Calculated properties

[DFT (PBEsol)] La4RuAu3 (space group Pmm2): unit cell volume (8 atoms) = 204.4 Å³
[MS-B86bl] PbWO4 (space group Cmcm): unit cell volume = 347.9 Å³, number of atoms in the cell = 24
[DFT (r2SCAN)] LiLaGeS4 (space group P2_1/m): unit-cell volume = 339.1 Å³, number of formula units Z = 2
[DFT (r2SCAN)] TmFe4Ge2 (space group Pnnm): volume of the conventional unit cell = 206.5 Å³, number of atoms in the cell = 14, volume per atom = 14.75 Å³
[DFT (r2SCAN)] MgCd2Se3 (space group P63mc): unit cell volume (12 atoms) = 336.2 Å³, volume per atom = 28.01 Å³
[PET-OMat-S (machine-learned potential)] Ga4Al3N7 (space group R3m): volume of the unit cell (hexagonal axes, 42 atoms) = 385.2 Å³, volume per atom = 9.172 Å³
[r2SCAN+rVV10] GaB2N2P (space group Amm2): unit cell volume (Z = 4) = 313.2 Å³
[DFT (r2SCAN)] La4Si3 (space group C2/c): unit cell volume (28 atoms) = 804.2 Å³
[MACE-MPA-0 (machine-learned potential)] BiNbSe4 (space group Cmmm): unit-cell volume (Z = 2) = 344.0 Å³
[DFT-LDA] Ba3Sr (space group Pmm2): unit-cell volume = 210.0 Å³, number of atoms in the cell = 4
[DFT (r2SCAN)] LaFeGe3 (space group I4mm): conventional cell volume (10 atoms) = 192.3 Å³
[DFT (r2SCAN)] Mg2Rh2Hg (space group Cmcm): volume of the unit cell = 321.6 Å³, number of atoms in the cell = 20
[WC] CrCd3 (space group Pm-3m) (remark: not the ground state): volume of the conventional unit cell = 75.88 Å³, number of formula units Z = 1, volume per atom = 18.97 Å³
[DFT (r2SCAN)] PdSn (space group P21/m): unit cell volume (Z = 2) = 76.02 Å³
[DFT (r2SCAN)] SrP2PtO6 (space group R-3m): unit-cell volume (hexagonal axes) = 383.0 Å³, number of formula units Z = 3, volume per atom = 12.77 Å³
[DFT-LDA] BaTiO3 (space group Amm2): unit-cell volume = 123.6 Å³, number of atoms in the cell = 10
[MACE-MPA-0 (machine-learned potential)] Pb3HfZr2O9 (space group P3m1): cell volume (15 atoms) = 226.6 Å³
[hybrid DFT (HSE06)] BaCu2Se2 (space group Pnma): cell volume = 440.4 Å³, number of atoms in the cell = 20
[DFT (PBEsol)] VMoB3 (space group Cmcm): unit cell volume (Z = 4) = 174.0 Å³, volume per atom = 8.698 Å³
[DFT (r2SCAN)] Li2Ca2Ta3O10 (space group I4/mmm): unit-cell volume = 408.0 Å³, number of formula units Z = 2
[DFT (r2SCAN)] Rh2FeGe (space group I4/mmm): conventional cell volume = 107.8 Å³, number of formula units Z = 2
[DFT (r2SCAN)] CsSi8H (space group P21/m): unit cell volume (40 atoms) = 859.2 Å³
[DFT (r2SCAN)] HfZr (space group R-3m): volume of the unit cell (hexagonal axes, 6 atoms) = 137.3 Å³, volume per atom = 22.89 Å³
[r2SCAN+rVV10] B2 LiMg (space group Pm-3m): unit cell volume (Z = 1) = 40.22 Å³